Simulation summary

Within HSE06 under pressure (with r2SCAN+rVV10's cells and pressures), NaTl2ScBr6 [#225] is found to have a HSE06 band gap volume deformation potential of 0.13 eV and a HSE06 minimum direct gap deformation potential dE_g^dir/d ln V of -0.19 eV.